Crystal & Symmetry & Theory & Remark & Result \\
\hline
SrCl2 & P-3m1 & PET-OMAD-S+D3(BJ) (machine-learned potential) & - & unit cell volume 87.92 Å³; number of atoms in the cell 3; volume per atom 29.31 Å³ \\
In$_4$P$_2$AsSb & #115 & PW91 & - & unit cell volume (8 atoms) 234.2 Å³ \\
Cu2SnS3 & Cc & revPBE+D3 & - & unit cell volume 465.6 Å³; number of atoms in the cell 24 \\
aluminium oxide & #160 & DFT-PBEsol & - & unit cell volume (hexagonal axes, 15 atoms) 136.4 Å³; volume per atom 9.096 Å³ \\
TaAl & #63 & DFT (r2SCAN) & - & unit cell volume (Z = 4) 132.3 Å³ \\
AcMoO$_3$ & #62 & r²SCAN+U & - & unit cell volume (Z = 4) 281.4 Å³ \\
rock salt tin monotelluride & #225 & PBE0 & - & unit cell volume 258.4 Å³; number of formula units Z 4 \\
SrCaRu$_2$O$_6$ & #121 & MACE-MPA-0 (machine-learned potential) & - & unit cell volume 243.9 Å³; number of atoms in the cell 20 \\
Li$_2$Zn$_2$NP & #160 & SevenNet-0 (machine-learned potential) & - & unit cell volume (hexagonal axes) 234.7 Å³; number of atoms in the cell 18 \\
In$_8$W$_7$Se$_{22}$ & #174 & DFT (r2SCAN) & - & unit cell volume (37 atoms) 1023 Å³ \\
1T-niobium disulphide & - & GFN1-xTB (tight binding) & doubtful: it relaxed to a cell whose proportions differ from the given one's by over 8% & unit cell volume (3 atoms) 45.93 Å³; volume per atom 15.31 Å³ \\
Na2In2GeSe6 & Cc & DFT-PBEsol & - & unit cell volume (44 atoms) 1258 Å³ \\
Ag1 Nb1 Se3 & Cmcm & PET-OMAD-S (machine-learned potential) & - & unit cell volume 410.7 Å³; number of atoms in the cell 20; volume per atom 20.54 Å³ \\
Ge7Si & P-43m & DFT-PBEsol & - & unit cell volume 180.5 Å³; number of formula units Z 1; volume per atom 22.57 Å³ \\
AgSc2CSn & P4/mmm & DFT (r2SCAN) & - & unit cell volume (Z = 1) 90.34 Å³ \\
Sn2GeSi5 & P-42m & DFT (LDA) & - & unit cell volume (8 atoms) 182.7 Å³; volume per atom 22.83 Å³ \\